Holes in InGeS3 in P-31m was studied in HSE06 + SOC, where its thermopower S with 1e+18 carriers/cm³ at 600 K equals 703 μV/K, its thermopower S with 1e+19 carriers/cm³ at 600 K equals 504 μV/K, its thermopower S with 1e+20 carriers/cm³ at 600 K equals 307 μV/K and its thermopower S with 1e+21 carriers/cm³ at 600 K equals 115 μV/K.

Within HSE06 + SOC, mobile holes (h⁺) in In7GaP8 in F-43m is found to have a thermopower S with 1e+18 carriers/cm³ at 600 K of 622 μV/K, a thermopower S with 1e+19 carriers/cm³ at 600 K of 424 μV/K, a thermopower S with 1e+20 carriers/cm³ at 600 K of 236 μV/K and a thermopower S with 1e+21 carriers/cm³ at 600 K of 86 μV/K.

Mobile holes (h⁺) in CsSbS2 in P21/c was studied in HSE06 + SOC, where its thermopower S with 1e+18 carriers/cm³ at 600 K equals 770 μV/K, its thermopower S with 1e+19 carriers/cm³ at 600 K equals 572 μV/K, its thermopower S with 1e+20 carriers/cm³ at 600 K equals 373 μV/K and its thermopower S with 1e+21 carriers/cm³ at 600 K equals 172 μV/K.

Electrons in In4P6N12S in Cm was studied in r²SCAN + SOC (remark: The undoped crystal's own electrons and holes change the coefficient by 10 μV/K or more up to 10¹⁹ per cm³ at 900 K, and the second set's often at heavier doping and lower temperature too. Those values hang on the gap, and on giving electrons and holes the same relaxation time. r2SCAN usually makes a gap too narrow. HSE06 gives these bands a gap of 1.52 eV), where its thermopower S with 1e+18 carriers/cm³ at 600 K equals -664 μV/K, its thermopower S with 1e+19 carriers/cm³ at 600 K equals -466 μV/K, its thermopower S with 1e+20 carriers/cm³ at 600 K equals -276 μV/K and its thermopower S with 1e+21 carriers/cm³ at 600 K equals -117 μV/K.

Within HSE06 + SOC, mobile holes (h⁺) in C54 RuAl2 is found to have a thermopower S with 1e+18 carriers/cm³ at 600 K of 398 μV/K, a thermopower S with 1e+19 carriers/cm³ at 600 K of 217 μV/K and a thermopower S with 1e+20 carriers/cm³ at 600 K of 73 μV/K.

Mobile holes (h⁺) in Sc2O3 in R-3c was studied in r²SCAN + SOC (remark: The holes are so heavy that they may hop rather than move in bands, which the calculation assumes), where its thermopower S with 1e+18 carriers/cm³ at 600 K equals 898 μV/K, its thermopower S with 1e+19 carriers/cm³ at 600 K equals 699 μV/K, its thermopower S with 1e+20 carriers/cm³ at 600 K equals 501 μV/K and its thermopower S with 1e+21 carriers/cm³ at 600 K equals 304 μV/K.

Mobile holes (h⁺) in SrMg(SO4)2 in R-3 was studied in r²SCAN + SOC (remark: The holes are so heavy that they may hop rather than move in bands, which the calculation assumes), where its thermopower S with 1e+18 carriers/cm³ at 600 K equals 889 μV/K, its thermopower S with 1e+19 carriers/cm³ at 600 K equals 691 μV/K, its thermopower S with 1e+20 carriers/cm³ at 600 K equals 493 μV/K and its thermopower S with 1e+21 carriers/cm³ at 600 K equals 296 μV/K.

Within r²SCAN + SOC, electron carriers in Ga5P3Se3 in Pmm2 is found to have a thermopower S with 1e+18 carriers/cm³ at 600 K of -442 μV/K, a thermopower S with 1e+19 carriers/cm³ at 600 K of -258 μV/K, a thermopower S with 1e+20 carriers/cm³ at 600 K of -148 μV/K and a thermopower S with 1e+21 carriers/cm³ at 600 K of -82 μV/K.

Electrons in AgGaGeSe4 in I-4 was studied in r²SCAN + SOC, where its thermopower S with 1e+18 carriers/cm³ at 600 K equals -446 μV/K, its thermopower S with 1e+19 carriers/cm³ at 600 K equals -263 μV/K, its thermopower S with 1e+20 carriers/cm³ at 600 K equals -154 μV/K and its thermopower S with 1e+21 carriers/cm³ at 600 K equals -91 μV/K.

Mobile holes (h⁺) in Ca3P4 in Fdd2 was studied in r²SCAN + SOC (remark: The undoped crystal's own electrons and holes change the coefficient by 10 μV/K or more up to 10¹⁹ per cm³ at 900 K, and the second set's often at heavier doping and lower temperature too. Those values hang on the gap, and on giving electrons and holes the same relaxation time. r2SCAN usually makes a gap too narrow. HSE06 gives these bands a gap of 1.47 eV), where its thermopower S with 1e+18 carriers/cm³ at 600 K equals 733 μV/K, its thermopower S with 1e+19 carriers/cm³ at 600 K equals 535 μV/K, its thermopower S with 1e+20 carriers/cm³ at 600 K equals 337 μV/K and its thermopower S with 1e+21 carriers/cm³ at 600 K equals 143 μV/K.

Holes in Cs2PbO3 in Cmcm was studied in r²SCAN + SOC (remark: The holes are so heavy that they may hop rather than move in bands, which the calculation assumes), where its thermopower S with 1e+18 carriers/cm³ at 600 K equals 828 μV/K, its thermopower S with 1e+19 carriers/cm³ at 600 K equals 630 μV/K, its thermopower S with 1e+20 carriers/cm³ at 600 K equals 432 μV/K and its thermopower S with 1e+21 carriers/cm³ at 600 K equals 237 μV/K.

Within r²SCAN + SOC, electrons in CdZn4Se5 in R3m is found to have a thermopower S with 1e+18 carriers/cm³ at 600 K of -316 μV/K, a thermopower S with 1e+19 carriers/cm³ at 600 K of -140 μV/K and a thermopower S with 1e+20 carriers/cm³ at 600 K of -42 μV/K.

Electron carriers in CaZn2As2 in P-3m1 was studied in r²SCAN + SOC (remark: The undoped crystal's own electrons and holes change the coefficient by 10 μV/K or more up to 10¹⁸ per cm³ at 900 K, and the second set's often at heavier doping and lower temperature too. Those values hang on the gap, and on giving electrons and holes the same relaxation time. r2SCAN usually makes a gap too narrow. HSE06 gives these bands a gap of 1.18 eV), where its thermopower S with 1e+18 carriers/cm³ at 600 K equals -535 μV/K, its thermopower S with 1e+19 carriers/cm³ at 600 K equals -343 μV/K, its thermopower S with 1e+20 carriers/cm³ at 600 K equals -182 μV/K and its thermopower S with 1e+21 carriers/cm³ at 600 K equals -67 μV/K.

Mobile holes (h⁺) in BaMg2Si2O7 in C2/c was studied in HSE06 + SOC (remark: The holes are so heavy that they may hop rather than move in bands, which the calculation assumes), where its thermopower S with 1e+18 carriers/cm³ at 600 K equals 794 μV/K, its thermopower S with 1e+19 carriers/cm³ at 600 K equals 596 μV/K, its thermopower S with 1e+20 carriers/cm³ at 600 K equals 398 μV/K and its thermopower S with 1e+21 carriers/cm³ at 600 K equals 203 μV/K.

Electron carriers in Li2BeH4 in P21/c was studied in HSE06 + SOC, where its thermopower S with 1e+18 carriers/cm³ at 600 K equals -548 μV/K, its thermopower S with 1e+19 carriers/cm³ at 600 K equals -351 μV/K, its thermopower S with 1e+20 carriers/cm³ at 600 K equals -170 μV/K and its thermopower S with 1e+21 carriers/cm³ at 600 K equals -50 μV/K.

Within r²SCAN + SOC, mobile holes (h⁺) in PbS in Pnma (remark: The undoped crystal's own electrons and holes change the coefficient by 10 μV/K or more up to 10¹⁸ per cm³ at 900 K, and the second set's often at heavier doping and lower temperature too. Those values hang on the gap, and on giving electrons and holes the same relaxation time. r2SCAN usually makes a gap too narrow. HSE06 gives these bands a gap of 1.31 eV) is found to have a thermopower S with 1e+18 carriers/cm³ at 600 K of 589 μV/K, a thermopower S with 1e+19 carriers/cm³ at 600 K of 394 μV/K, a thermopower S with 1e+20 carriers/cm³ at 600 K of 218 μV/K and a thermopower S with 1e+21 carriers/cm³ at 600 K of 107 μV/K.